First-principles data

| Compound | Space group | Theory | Result |
|---|---|---|---|
| Na₂InSbIBr₅ | P1, triclinic | r²SCAN | unit cell volume 347.1 Å³; number of formula units Z 1 |
| ZrRhPdAg | Pmmm, orthorhombic | r²SCAN | unit cell volume 65.19 Å³; number of formula units Z 1 |
| SrYAuSe3 | P21/m | HSE06 | unit cell volume 313.7 Å³; number of atoms in the cell 12 |
| Pr₁₂Ni₆Zn | Im-3, cubic | r²SCAN | unit cell volume (38 atoms) 1020 Å³ |
| Ta2VRu3 | Cmmm | r²SCAN | unit cell volume 180.1 Å³; number of formula units Z 2; volume per atom 15.01 Å³ |
| Ba2SrHf3O9 | Cmmm | SevenNet-0 (machine-learned potential) | unit cell volume 438.6 Å³; number of atoms in the cell 30 |
| NOF (nitrosyl fluoride) | R-3m, rhombohedral | r2SCAN+D4 | unit cell volume (hexagonal axes, Z = 6) 270.5 Å³; volume per atom 15.03 Å³ |
| VCu₃P₂ | P4₂/mcm, tetragonal | r2SCAN+rVV10 | unit cell volume (12 atoms) 164.4 Å³ |